Simulation summary

praseodymium oxyiodide (P4/nmm)
functional: r²SCAN+rVV10 for the defects, against the other code's G0W0 band edges
p-type doping limit above the G0W0 VBM: 0.61 eV
n-type Fermi-level limit below the G₀W₀ conduction band edge: -0.28 eV